formula; symmetry; functional; result
LaPbAlNbO₆; F4̄3m; PET-MAD-S 1.6 (machine-learned potential); unit cell volume (Z = 4) 481.7 Å³
ZrNi3Si8; C222; GGA-PBEsol; "unit cell volume (24 atoms) 320.6 Å³; volume per atom 13.36 Å³"
GeSi₈C; R3m; r²SCAN; "cell volume (hexagonal axes) 552.8 Å³; number of atoms in the cell 30; volume per atom 18.43 Å³"
ordered Hf₂Te₀.₅Se₀.₅; P6̄m2; r²SCAN; "volume of the unit cell (6 atoms) 133.0 Å³; volume per atom 22.16 Å³"
2H-strontium nickelate; -; r²SCAN; "unit cell volume 118.6 Å³; number of formula units Z 2"
Ir4Ni3Ag; P-4m2; r²SCAN; unit cell volume (8 atoms) 106.4 Å³
Cs₂SnBr₃I₃; Fmm2; GGA-PBE; "volume of the conventional unit cell 1601 Å³; number of atoms in the cell 36; volume per atom 44.46 Å³"
pyrite-type NiS2; Pa-3; AM05; volume of the conventional unit cell (12 atoms) 168.2 Å³
ZrNbBe2B2; P63/mmc; r²SCAN; volume of the conventional unit cell (Z = 2) 130.1 Å³
Ca2MgSnN; P4/mmm; GGA-PBEsol; "unit-cell volume (5 atoms) 103.2 Å³; volume per atom 20.64 Å³"
Co3CuAl4; Pmmm; GGA-PBEsol; "unit cell volume (Z = 1) 93.23 Å³; volume per atom 11.65 Å³"
Th₄N₂Bi₂SO; C222; r²SCAN; "conventional cell volume 469.8 Å³; number of atoms in the cell 20"
Sr₄Pd₃Au₅Sn₂Ge₆; Fmm2; r²SCAN; "unit cell volume (Z = 4) 1734 Å³; volume per atom 21.67 Å³"
TaRhCu4; F-43m; optB86b-vdW; unit-cell volume (24 atoms) 304.9 Å³
Ta₃Si; I4̄; r²SCAN; volume of the unit cell (32 atoms) 538.1 Å³
Y₂TaAsO₈; Cm; GGA-PBE; "unit cell volume 298.6 Å³; number of formula units Z 2"
MgSc₂HfO₆; R3̄; HSE06; unit cell volume (hexagonal axes, 30 atoms) 364.1 Å³
CaCu; P2₁/m; r²SCAN; volume of the unit cell (Z = 10) 471.4 Å³
ZnGe2(NH3)2(CH3)2SeS3; P1; HSE06; "cell volume 911.3 Å³; number of formula units Z 2"
lead monoselenide (PbSe); P6₃/mmc; MACE-MPA-0 (machine-learned potential); "conventional cell volume (4 atoms) 148.2 Å³; volume per atom 37.04 Å³"
zirconium silicon sulfide (ZrSiS); P4/nmm; r²SCAN; "unit cell volume (Z = 2) 102.6 Å³; volume per atom 17.10 Å³"
ordered AgAl₀.₂₅Ga₀.₇₅Se₂; C2; r²SCAN; "volume of the conventional unit cell 793.0 Å³; number of atoms in the cell 32"
PdNi₂InSb; P3m1; AM05; unit-cell volume (5 atoms) 80.19 Å³
Tl₂BaI₄; Cmmm; r2SCAN+rVV10; "volume of the unit cell (14 atoms) 664.6 Å³; volume per atom 47.47 Å³"